- monoclinic AlIBr2 (space group Cm): rev-vdW-DF2 net magnetic moment 0.0 μB/atom
- orthorhombic Be2Os(CN)6 (space group Immm): PBEsol net magnetic moment 0.0 μB/atom
- orthorhombic Na2SiAs2 (space group Ibam): PBE net magnetic moment 0.0 μB/atom
- monoclinic K3FeO4 (space group P2_1/m): r2SCAN net magnetic moment 0.0 μB/atom
- Pb2MnReO6 (space group I4mm): r²SCAN+U net magnetic moment 0.0 μB/atom
- trigonal Ta5C4 (space group P-3m1): r²SCAN+rVV10 net magnetic moment 0.0 μB/atom
- hexagonal K3OI (space group P6_3/mmc): PBE net magnetic moment 0.0 μB/atom
- monoclinic Mn4F15 (space group C2): r²SCAN+rVV10 (remark: the magnetic order is undecided) net magnetic moment 0.7 μB/atom
- monoclinic ordered As2Te1.5S1.5 (space group P2_1): r²SCAN+rVV10 net magnetic moment 0.0 μB/atom
- orthorhombic CaHSeI (space group Pnma): r²SCAN+rVV10 net magnetic moment 0.0 μB/atom
- monoclinic BaB2O2F4 (space group C2): HSE06 net magnetic moment 0.0 μB/atom
- KBiF4 (space group P21/m): r2SCAN net magnetic moment 0.0 μB/atom
- antiperovskite Co3PdN: r2SCAN net magnetic moment 1.1 μB/atom
- Ta9C8O2 (space group R-3m): r²SCAN+rVV10 net magnetic moment 0.0 μB/atom
- UTaB4 (space group P6/mmm): r2SCAN (remark: the magnetic order is undecided) net magnetic moment 0.0 μB/atom
- CaMgSi (space group Pnma): r2SCAN net magnetic moment 0.0 μB/atom